Simulation summary

According to HISS, the Ba-Cu-Au compound Ba₄CuAu₂ (C2/m, monoclinic) has a unit-cell volume (14 atoms) of 579.9 Å³.

According to DFT-r2SCAN, B1 Np1 O1 P1 (Pmc2₁, orthorhombic) has a cell volume (8 atoms) of 133.9 Å³.

According to DFT-r2SCAN, ScPtCuSn (F-43m) has a unit-cell volume (16 atoms) of 272.4 Å³.

At the r²SCAN+rVV10 level, the Tm-Ni-Sn compound TmNiSn (Pnma, orthorhombic) shows a cell volume V of 230.5 Å³ and a number of formula units Z of 4.

At the r²SCAN+rVV10 level, Cd3 Mg1 S1 Se3 (P3m1, trigonal) shows a unit-cell volume of 216.2 Å³ and a number of atoms in the cell of 8.

According to DFT-r2SCAN, Chevrel phase CaMo₆S₈ has a volume of the unit cell (hexagonal axes, Z = 3) of 841.1 Å³ and a volume per atom of 18.69 Å³.

According to DFT-r2SCAN, Br1 F4 I3 Rb4 (Amm2, orthorhombic) has a cell volume V (24 atoms) of 710.3 Å³.

At the r²SCAN+D4 level, the magnesium cadmium telluride MgCd₄Te₅ (I-4, tetragonal) shows a conventional cell volume of 690.1 Å³, a number of formula units Z of 2 and a volume per atom of 34.50 Å³.

According to GFN1-xTB (tight binding), GaAl3SbPAs2 (Amm2) has a unit cell volume (16 atoms) of 367.2 Å³.

At the DFT-PBEsol level, the rubidium holmium sulfide RbHoS₂ (R-3m, rhombohedral) (remark: not the ground state) shows a unit cell volume (hexagonal axes) of 315.0 Å³ and a number of formula units Z of 3.

At the vdW-DF3-opt2 level, TlBiS2 (R-3m) shows a conventional cell volume (hexagonal axes, 12 atoms) of 322.7 Å³ and a volume per atom of 26.89 Å³.

According to EAM (force field), AgCu5 (Amm2) has a cell volume (Z = 2) of 154.4 Å³.

According to SevenNet-0 (machine-learned potential), TaRh3 (P63/mmc) has a volume of the unit cell (8 atoms) of 119.5 Å³.

At the DFT (LDA) level, B1 In1 N2 (P-6m2, hexagonal) shows a unit-cell volume of 54.17 Å³ and a number of atoms in the cell of 4.

At the DFT-PBE level, TbCoIrGe2 (P4/nmm) shows a cell volume (Z = 2) of 172.7 Å³ and a volume per atom of 17.27 Å³.

According to DFT-r2SCAN, D022-MgAl₃ (I4/mmm, tetragonal) has a volume of the conventional unit cell of 138.6 Å³ and a number of formula units Z of 2.